## Pd₉NiAg₂ [P4/mmm, #123]
PBEsol+DMFT results
largest lasting moment of a d shell in the paramagnet: 0.861 μB
largest instantaneous moment of a d shell: 1.052 μB

## YNb₂Al₄ [I4/mmm, #139]
PBEsol+DMFT results
largest lasting moment of a d shell in the paramagnet: 0.110 μB
largest instantaneous moment of a d shell: 1.754 μB
mass enhancement of the quasiparticles: 1.069

## Zr₃Ti₃AgIn [R3, #146]
PBEsol+DMFT results
largest lasting moment of a d shell in the paramagnet: 0.224 μB
largest instantaneous moment of a d shell: 1.670 μB
mass enhancement of the quasiparticles: 1.156

## RhPd₃ [I4/mmm, #139], Pt at the Pd position (site 1 of 2), 1/24 substitution
PBEsol+DMFT results
largest lasting moment of a d shell in the paramagnet: 0.477 μB
largest instantaneous moment of a d shell: 1.333 μB